Computed values

## LiSbF2Br2 (space group Pmn21)
PET-MAD-S 1.6+D3(BJ) (machine-learned potential) results
unit cell volume: 248.8 Å³
number of atoms in the cell: 12

## Sr4Ag4Te3SBr4 (space group I4mm)
GGA-PBEsol results
unit cell volume: 841.2 Å³
number of formula units Z: 2
volume per atom: 26.29 Å³